{"formula": "MnNi9Ge2", "sg": "P4/mmm", "xc": "r2SCAN", "ε′(633 nm)": -10, "imaginary dielectric function ε2(633 nm)": 27}
{"formula": "Y3IrAu2In3", "sg": "P-62m", "xc": "r2SCAN", "ε′(633 nm)": 6.7, "imaginary dielectric function ε2(633 nm)": 18}
{"formula": "Ti5C4O", "sg": "Immm", "xc": "r2SCAN", "ε′(633 nm)": 6.3, "imaginary dielectric function ε2(633 nm)": 8.4}
{"formula": "Ta2IrS6", "sg": "C2/m", "xc": "r2SCAN+rVV10", "ε′(633 nm)": 10, "imaginary dielectric function ε2(633 nm)": 4.3}